When NbCdI$_{4}$ [C2/m] is calculated with rVV10 (remark: doubtful: the cells may be in different spin or electronic states, so their differences needn't come from the stated change; without LO-TO splitting), the top optical phonon is 197 cm⁻¹.
We ran r²SCAN on Rb$_{6}$OsF$_{12}$ [R$\bar{3}$] and found that its site moments (Os) is 1.42 μB.
We ran GGA-PBEsol on AgNb$_{3}$O$_{8}$ [C2/c] and found that its lowest optical phonon at the zone centre (negative if imaginary) is 58.83 cm⁻¹, its mean electronic relative permittivity is 6.776 and its long-wavelength refractive index (mean over directions) is 2.603.
When AgInSnSe3 [Cmcm] is calculated with r2SCAN+rVV10, the electron mass (along a) is 0.28 m_e, the electron mass (along b) is 0.44 m_e and the electron mass (along c) is 0.44 m_e.
We ran r2SCAN+rVV10 on Rb$_{2}$Mg$_{5}$As$_{4}$ [Cmcm] and found that its volume is 25.1 Å³ per atom.
We ran r²SCAN on Cd$_{4}$MgSe$_{5}$ [I$\bar{4}$m2] (on the lattice of Cd4MgS5) and found that its mean distance to the nearest neighbour is 2.517 Å and its mean distance from the Se site to its 4 nearest neighbours is 2.527 Å.
We ran r2SCAN+D4 on a neutral Ba vacancy (V$_\text{Ba}$) in BaZnOS [Pca2$_{1}$] (32-atom cell, from the pure elements) (remark: doubtful: it includes the strain energy of another functional's geometry) and found that its defect formation energy is 7.67 eV.
When melt-quenched amorphous Zr$_{30}$Ti$_{3.3}$O$_{66.7}$ is calculated with r2SCAN+rVV10 (remark: a learned potential made the glass), the mean Born charge (O) is -2.60 e, the mean Born charge (Ti) is 4.80 e and the mean Born charge (Zr) is 5.24 e.
We ran r2SCAN+U on AuV$_{2}$O$_{6}$ [P$\bar{1}$] and found that its vibrational free energy (50 K) is 71 meV/atom, its vibrational free energy (100 K) is 69 meV/atom, its vibrational free energy (200 K) is 58 meV/atom, its vibrational free energy (298 K) is 41 meV/atom, its vibrational free energy (600 K) is -49 meV/atom and its vibrational free energy (1000 K) is -221 meV/atom.
We ran HISS on Cu$_{2}$InAlS$_{4}$ [I$\bar{4}$2m] (-3% uniaxial strain along [001]) and found that its calculated smallest direct gap is 2.391 eV, its energy relative to the unstrained cell is 3.151 meV/atom and its uniaxial stress, positive in tension is -1.659 GPa.
We ran r2SCAN + spin-orbit coupling on mobile electrons in ZnAs$_{2}$ [P2$_{1}$/c] (remark: The undoped crystal's own electrons and holes change the coefficient by 10 μV/K or more up to 10¹⁸ per cm³ at 600 K and up to 10¹⁹ at 900 K, and the second set's often at heavier doping and lower temperature too. Those values hang on the gap, and on giving electrons and holes the same relaxation time. r2SCAN usually makes a gap too narrow. HSE06 gives these bands a gap of 0.91 eV) and found that its Seebeck coefficient at 300 K (doping 1e+18 per cm³) is -270 μV/K, its Seebeck coefficient at 300 K (doping 1e+19 per cm³) is -111 μV/K, its Seebeck coefficient at 300 K (doping 1e+20 per cm³) is -78 μV/K and its Seebeck coefficient at 300 K (doping 1e+21 per cm³) is -32 μV/K.
We ran GGA-PBEsol on CrRh$_{3}$ [Pm$\bar{3}$m] (+2.4% uniaxial strain along [111]) and found that its calculated band gap is 0.00 eV.
When Ti$_{2}$Si$_{2}$O$_{7}$ [C2/m] is calculated with r2SCAN+U, the nearest neighbours (Si–O) is 1.61 Å and the nearest neighbours (Ti–O) is 2.06 Å.
We ran r²SCAN on Ni4Rh [I4/m] and found that its elastic constant (C16) is -32.8 GPa.
We ran r2SCAN + spin-orbit coupling on holes in pseudo-orthorhombic CaAl$_{2}$Si$_{2}$O$_{8}$ (remark: The holes are so heavy that they may hop rather than move in bands, which the calculation assumes) and found that its Seebeck coefficient at 600 K (doping 1e+18 per cm³) is 762 μV/K, its Seebeck coefficient at 600 K (doping 1e+19 per cm³) is 563 μV/K, its Seebeck coefficient at 600 K (doping 1e+20 per cm³) is 365 μV/K and its Seebeck coefficient at 600 K (doping 1e+21 per cm³) is 171 μV/K.
When LaNiAl$_{3}$ [I4mm] is calculated with r²SCAN, the states at the Fermi level per eV per atom of its element (La 5d) is 0.83, the states at the Fermi level per eV per atom of its element (La 4f) is 0.077, the states at the Fermi level per eV per atom of its element (Ni 3d) is 0.47 and the states at the Fermi level per eV per atom of its element (Al 3p) is 0.33.
We ran r²SCAN on Ti$_{5}$Te$_{4}$ [I4/m] and found that its energy of formation is -0.79 eV per atom.
When Cd4TeS3 [R3m] is calculated with r2SCAN + spin-orbit coupling (remark: The undoped crystal's own electrons and holes change the coefficient by 10 μV/K or more up to 10¹⁹ per cm³ at 300 K, up to 10¹⁹ at 600 K and up to 10²⁰ at 900 K, and the second set's often at heavier doping and lower temperature too. Those values, of which some even have their sign reversed, hang on the gap, and on giving electrons and holes the same relaxation time. r2SCAN usually makes a gap too narrow. HSE06 gives these bands a gap of 0.37 eV), the undoped carriers of each sign (300 K) is 1.7e+18 per cm³, the undoped carriers of each sign (600 K) is 6.3e+18 per cm³ and the undoped carriers of each sign (900 K) is 1.3e+19 per cm³.
When FePtNi$_{2}$B$_{2}$ [Fmm2] is calculated with GGA-PBEsol, the calculated band gap is 0.00 eV.
We ran r²SCAN on La$_{2}$ScZnO [P4/mmm] and found that its volume is 22.8 Å³ per atom.
When electrons in Ce(AsO4)F [Pnma] is calculated with r2SCAN + spin-orbit coupling (remark: The undoped crystal's own electrons and holes change the coefficient by 10 μV/K or more up to 10¹⁸ per cm³ at 900 K, and the second set's often at heavier doping and lower temperature too. Those values hang on the gap, and on giving electrons and holes the same relaxation time. r2SCAN usually makes a gap too narrow; The electrons are so heavy that they may hop rather than move in bands, which the calculation assumes), the Seebeck coefficient at 300 K (doping 1e+18 per cm³) is -886 μV/K, the Seebeck coefficient at 300 K (doping 1e+19 per cm³) is -688 μV/K, the Seebeck coefficient at 300 K (doping 1e+20 per cm³) is -489 μV/K and the Seebeck coefficient at 300 K (doping 1e+21 per cm³) is -291 μV/K.
When LiErSe2 [R-3m] is calculated with r²SCAN, the volume is 22.6 Å³ per atom.
We ran r2SCAN+rVV10 on Th2SnN2 [I4/mmm] and found that its density is 8.83 g/cm³, its energy above competing phases is 12 meV/atom, its cohesive energy is 6.72 eV/atom and its states at Fermi level is 0.60 per eV per atom.
We ran r2SCAN+rVV10 on Na$_{2}$MnPa$_{2}$Se$_{6}$ [C2/m] and found that its mean Bader basin volume (Na) is 9.6 Å³, its mean Bader basin volume (Mn) is 13.4 Å³, its mean Bader basin volume (Pa) is 21.2 Å³ and its mean Bader basin volume (Se) is 37.0 Å³.
When InTa$_{2}$Se$_{2}$S$_{2}$ [Imm2] is calculated with r²SCAN, the bulk modulus is 49 GPa.
When Zr5Ru6Al [Immm] is calculated with r²SCAN, the resistivity times mean free path along worst axis is 27.7 ×10⁻¹⁶ Ω m².
We ran r²SCAN on K$_{4}$LiSn$_{2}$N$_{3}$ [C2/c] and found that its volume is 29.5 Å³ per atom.
We ran r2SCAN+rVV10 on CoNi$_{2}$Bi$_{2}$S$_{2}$ [C2/m] and found that its net moment is 0.00 μB per atom.
When Rh$_{2}$WO$_{6}$ [P$\bar{3}$1m] is calculated with r²SCAN, the volume is 10.4 Å³ per atom.
When K$_{2}$SiAs$_{2}$ [Ibam] is calculated with HSE06 + spin-orbit coupling, the undoped Seebeck coefficient with scattering by density of states (900 K) is -285 μV/K.
When NdPdGa [Pnma] is calculated with r²SCAN (remark: metallic, and in good metals electrons carry most of the heat), the electronic thermal conductivity by Wiedemann Franz at 300 K is 10 W/(m K), the bulk over shear modulus is 4.11, the longitudinal sound speed is 3.80 km/s, the transverse sound speed is 1.63 km/s, the mean sound speed is 1.84 km/s, the Debye temperature is 199 K and the minimum lattice thermal conductivity is 0.52 W/(m K).
When CdZn$_{3}$S$_{4}$ [P$\bar{4}$3m] is calculated with r²SCAN, the powder d is 9.47 pm/V, the largest d with pump and harmonic polarised alike is 12.9 pm/V, the refractive index is 2.338 and the Miller ratio is 0.106 pm/V.